Simulation summary

monoclinic BaSn7S8 [Cm] by DFT (r2SCAN) → magnetic moment 0.00 μB/formula unit
NiGeTeO6 [P-31c] by r²SCAN+U+rVV10 → magnetic moment 0.00 μB/formula unit
rhombohedral BeNiO3 [R3m] by r²SCAN+rVV10 → magnetic moment 0.00 μB/formula unit
LiSr2IrO6 [I4/m] by hybrid DFT (HSE06) → magnetic moment 0.00 μB/formula unit
hexagonal Y6IrSb2 [P-62m] by r²SCAN+rVV10 → magnetic moment 3.37 μB/formula unit
orthorhombic TaNi5 [Cmmm] by r²SCAN+rVV10 → magnetic moment 0.00 μB/formula unit
Zn3InGaN4 [Cmc21] by DFT (r2SCAN) → magnetic moment 0.00 μB/formula unit
Mg3Ga2O4 [P-3m1] by DFT (r2SCAN) → magnetic moment 0.00 μB/formula unit
tetragonal Mg2HfZrAs4 [I-4m2] by DFT (r2SCAN) → magnetic moment 0.00 μB/formula unit
orthorhombic TiIr2 [Pnma] by DFT-PBE → magnetic moment 0.00 μB/formula unit
tetragonal URuGa5 [P4/mmm] by DFT (LDA) (remark: not the ground state) → magnetic moment 0.87 μB/formula unit
tetragonal CoTeO4 [I41md] by r²SCAN+rVV10 → magnetic moment 0.00 μB/formula unit
orthorhombic gadolinium scandate by SCAN+rVV10 (remark: other calculations of this phase find no net moment) → magnetic moment 7.0 μB/formula unit
hexagonal Ho5Si3C [P63/mcm] by DFT (r2SCAN) (remark: 4f moments left out) → magnetic moment 0.00 μB/formula unit
tetragonal Sr2MnMoO6 [I4/mmm] by DFT (r2SCAN) → magnetic moment 3.22 μB/formula unit
orthorhombic KIn3C2 [Immm] by DFT (r2SCAN) → magnetic moment 0.00 μB/formula unit
PtSi2As4 [R-3] by r²SCAN+rVV10 → magnetic moment 0.00 μB/formula unit
Ge3TeSe2 [P-3m1] by optB86b-vdW → magnetic moment 0.00 μB/formula unit
RhNi3 [P63/mmc] by DFT-PBEsol → magnetic moment 3.04 μB/formula unit
triclinic Rb2Ni(H2P2O7)2·2H2O [P-1] by r²SCAN+U → magnetic moment 2.00 μB/formula unit
CrMnCoGe [F-43m] by DFT (r2SCAN) → magnetic moment 2.0 μB/formula unit
tetragonal Gd2Pd5Ag [P4/mmm] by DFT (r2SCAN) → magnetic moment 0.00 μB/formula unit
tetragonal CaTlBi2 [P4/mmm] by DFT (r2SCAN) → magnetic moment 0.00 μB/formula unit
ZrIrGe [Pnma] by DFT (r2SCAN) → magnetic moment 0.00 μB/formula unit
monoclinic molybdenum triiodide (MoI3) [C2/m] by DFT (r2SCAN) → magnetic moment 0.00 μB/formula unit
monoclinic Ba4CuN3 [C2/m] by DFT (r2SCAN) → magnetic moment 0.00 μB/formula unit
orthorhombic Ti2Ag [Cmmm] by optB86b-vdW (remark: another spin order may be lower) → magnetic moment 0.74 μB/formula unit
monoclinic LiCaMgAlS4 [Pc] by DFT (r2SCAN) → magnetic moment 0.00 μB/formula unit
orthorhombic gadolinium monosilicide (GdSi) [Pnma] by DFT (LDA) (remark: in its own antiferromagnetic order) → magnetic moment 0.00 μB/formula unit
barringerite (diiron phosphide) by HSEsol (remark: in its own antiferromagnetic order) → magnetic moment 0.00 μB/formula unit
monoclinic U8C7As4 [P2/m] by DFT (r2SCAN) → magnetic moment 0.00 μB/formula unit
hexagonal MnNiGe [P63/mmc] by DFT (r2SCAN) → magnetic moment 0.00 μB/formula unit